Calculations on rhombohedral Rb$_2$SrCr$_2$O$_8$ [R-3m] with r²SCAN (remark: has imaginary modes) yield a high-frequency dielectric constant of 3.04, a real part of the refractive index of 1.74, an optical birefringence of 0.065, a reflectance R (hν < E$_g$) of 0.073, an electronic polarizability of 20.0 Å³ per formula unit and an ω$_{LO}$,max of 1017 cm^-1.
With r²SCAN and r²SCAN+rVV10, we obtain for Tl2GeS3 [P-1] a high-frequency dielectric constant of 6.85, a vibrational part of the static dielectric constant of 13.4, a real part of the refractive index of 2.62, an optical birefringence of 0.260, a reflectance R (hν < E$_g$) of 0.200 and an electronic polarizability of 25.0 Å³ per formula unit.
Calculations on Zn3GeF8 [Cm] with HSE yield a high-frequency dielectric constant of 2.20, a real part of the refractive index of 1.48, an optical birefringence of 0.042, a reflectance R (hν < E$_g$) of 0.038 and an electronic polarizability of 12.5 Å³ per formula unit.
With GGA-PBEsol, we obtain for cubic gadolinium aluminum garnet [Ia-3d] a high-frequency dielectric constant of 3.87, a vibrational part of the static dielectric constant of 8.58, a real part of the refractive index of 1.97, an optical birefringence of 0.000, a reflectance R (hν < E$_g$) of 0.106 and an electronic polarizability of 25.7 Å³ per formula unit.
When Fe2O3 (hematite, R-3c) is measured, the refractive index is 3.22 (at 589 nm) and the size of the birefringence is 0.28 (at 589 nm, uniaxial negative). When Fe2O3 (α, R-3c) is measured, the electronic permittivity is 6.7 (along c, 298 K, infrared-active phonon modes). With PBEsol+U, we obtain for Rh2O3(II)-type ferric oxide a high-frequency dielectric constant of 9.54, a vibrational part of the static dielectric constant of 22.2, a real part of the refractive index of 3.09, an optical birefringence of 0.237, a reflectance R (hν < E$_g$) of 0.261 and an electronic polarizability of 8.64 Å³ per formula unit.
Calculations on trigonal Au$_7$P$_{10}$I [P-31m] with r²SCAN yield a high-frequency dielectric constant of 14.0, a vibrational part of the static dielectric constant of 3.34, a real part of the refractive index of 3.74, an optical birefringence of 0.474, a reflectance R (hν < E$_g$) of 0.334 and an electronic polarizability of 72.8 Å³ per formula unit.
Calculations on V5S6 [P-31c] with HSE yield a high-frequency dielectric constant of 15.5, a real part of the refractive index of 3.94, an optical birefringence of 2.071, a reflectance R (hν < E$_g$) of 0.354 and an electronic polarizability of 35.6 Å³ per formula unit.
Calculations on monoclinic LaAgSnTe$_3$ [P2$_1$/m] with HSE yield a high-frequency dielectric constant of 11.9, a real part of the refractive index of 3.45, an optical birefringence of 0.164, a reflectance R (hν < E$_g$) of 0.303 and an electronic polarizability of 35.4 Å³ per formula unit.
In the lab, BeO (P63mc) shows an electronic permittivity of 2.95 (square of refractive index). In the lab, BeO (bromellite (wurtzite type), P63mc) shows a refractive index of 1.719 (at 589 nm). In the lab, BeO (bromellite, P63mc) shows a size of the birefringence of 0.015 (at 589 nm). With HSE, we obtain for zinc-blende beryllium oxide a high-frequency dielectric constant of 2.94, a real part of the refractive index of 1.72, an optical birefringence of 0.000, a reflectance R (hν < E$_g$) of 0.069 and an electronic polarizability of 1.28 Å³ per formula unit.
Calculations on Al2WO6 [P42/mnm] with HSE yield a high-frequency dielectric constant of 4.24, a real part of the refractive index of 2.06, an optical birefringence of 0.104, a reflectance R (hν < E$_g$) of 0.120 and an electronic polarizability of 10.7 Å³ per formula unit.
With r²SCAN and HSE06, we obtain for orthorhombic Ag(AsF$_6$)F [Pnma] (remark: has imaginary modes) a high-frequency dielectric constant of 2.46, a vibrational part of the static dielectric constant of 2.28, a real part of the refractive index of 1.57, an optical birefringence of 0.381, a reflectance R (hν < E$_g$) of 0.049 and an electronic polarizability of 10.3 Å³ per formula unit.